Calculated properties

1. rhombohedral I6 K2 Te1 [R$\bar{3}$, rhombohedral]: r2SCAN+D3(BJ) unit cell volume (hexagonal axes, Z = 3) 1140 Å³
2. ZrSe2 [R-3m]: r2SCAN+D3(BJ) unit cell volume (hexagonal axes, Z = 3) 236.0 Å³
3. monoclinic As2 W1 [C2/m, monoclinic]: HSE06 hybrid DFT unit cell volume (12 atoms) 200.2 Å³
4. rhombohedral As4 Ga4 S1 Zn1 [R3m, rhombohedral]: r2SCAN+D3(BJ)-ATM unit cell volume (hexagonal axes) 658.4 Å³, number of atoms in the cell 30
5. monoclinic S3 Ti1 [P2$_1$/m, monoclinic]: MACE-MPA-0+D3(BJ) (machine-learned potential) (remark: doubtful) unit cell volume (8 atoms) 137.8 Å³
6. HfMoN2 [P-3m1]: DFT (PBE) unit cell volume (4 atoms) 44.13 Å³
7. Ni4CrCl10 [P-1]: r2SCAN+U+rVV10 unit cell volume (Z = 1) 305.9 Å³
8. Ta4Fe3 [P6/mmm]: r2SCAN meta-GGA unit cell volume 105.1 Å³, number of formula units Z 1, volume per atom 15.01 Å³
9. orthorhombic Li1 Mn1 Ni1 O4 [Imma, orthorhombic]: r2SCAN+U unit cell volume (28 atoms) 268.0 Å³
10. monoclinic Al3 In5 P8 [Cm, monoclinic]: r2SCAN meta-GGA unit cell volume 756.1 Å³, number of atoms in the cell 32
11. HfIrRhNi [Pmmm]: SevenNet-l3i5 (machine-learned potential) unit cell volume 59.75 Å³, number of formula units Z 1, volume per atom 14.94 Å³
12. orthorhombic Cd2 Pb2 Se1 Te3 [Pmmm, orthorhombic]: DFT (PBEsol) unit cell volume 231.9 Å³, number of formula units Z 1
13. MgZn2SSe2 [I-4m2]: DFT (PBEsol) unit cell volume 269.3 Å³, number of formula units Z 2
14. orthorhombic Pt3 V2 [Immm, orthorhombic]: PET-MAD-S 1.6 (machine-learned potential) unit cell volume 142.9 Å³, number of atoms in the cell 10
15. MnS2 [Pa-3]: MACE-MPA-0 (machine-learned potential) unit cell volume 164.2 Å³, number of formula units Z 4
16. monoclinic B1 H1 O2 [Cc, monoclinic]: r2SCAN+rVV10 unit cell volume 107.8 Å³, number of formula units Z 4, volume per atom 6.740 Å³
17. cubic Au1 Cl3 Cs1 K3 [Pm$\bar{3}$m, cubic]: r2SCAN meta-GGA unit cell volume (Z = 1) 291.2 Å³, volume per atom 36.40 Å³
18. L21 MgNi$_2$Sb: OFR2 unit cell volume 225.9 Å³, number of formula units Z 4
19. cubic Ca1 Sn2 [Fd$\bar{3}$m, cubic]: HSE06 hybrid DFT unit cell volume (Z = 8) 693.5 Å³, volume per atom 28.90 Å³
20. tetragonal La1 Rh1 Sc2 [P4/mmm, tetragonal]: r2SCAN meta-GGA unit cell volume (4 atoms) 93.68 Å³, volume per atom 23.42 Å³
21. Y4InSnN2 [P-6m2]: r2SCAN meta-GGA unit cell volume 168.1 Å³, number of atoms in the cell 8
22. NiAuAgIn2 [P3m1]: HISS unit cell volume 94.80 Å³, number of atoms in the cell 5
23. monoclinic Al1 Co1 Na2 O4 [P2/c, monoclinic]: r2SCAN meta-GGA unit cell volume 149.1 Å³, number of formula units Z 2
24. Ba5Mg4Ga [P4/mmm]: PET-OMAD-S (machine-learned potential) unit cell volume 375.1 Å³, number of atoms in the cell 10
25. monoclinic N5 Ti4 [C2/m, monoclinic]: r2SCAN meta-GGA unit cell volume (Z = 2) 185.9 Å³
26. orthorhombic Al2 As1 B3 N4 [Imm2, orthorhombic]: rev-vdW-DF2 unit cell volume 204.5 Å³, number of atoms in the cell 20
27. monoclinic Au9 Pd3 Sr1 [C2/m, monoclinic]: r2SCAN meta-GGA unit cell volume (Z = 2) 484.9 Å³, volume per atom 18.65 Å³
28. orthorhombic I3 In1 Sn1 [Pnma, orthorhombic]: r2SCAN+rVV10 unit cell volume 785.4 Å³, number of atoms in the cell 20, volume per atom 39.27 Å³
29. monoclinic Ge6 Hf1 Ta1 Ti1 [P2, monoclinic]: DFT (PBEsol) unit cell volume 145.2 Å³, number of formula units Z 1
30. triclinic Al1 Ga2 In4 O12 Sc1 [P1, triclinic]: DFT (PBEsol) (remark: doubtful: it relaxed to a cell whose proportions differ from the given one's by over 8%) unit cell volume (Z = 1) 241.4 Å³
31. tetragonal Pb3 U1 [P4/mmm, tetragonal]: r2SCAN meta-GGA unit cell volume (4 atoms) 115.1 Å³
32. LiEuBr3 [Pnma]: r2SCAN meta-GGA unit cell volume (20 atoms) 535.6 Å³